DFT results

formula & space group & method & remark & birefringence (n$_{e}$ − n$_{o}$) \\
\hline
Ca3SbBrCl2 & P4/mmm & PBEsol & doubtful & -0.064 \\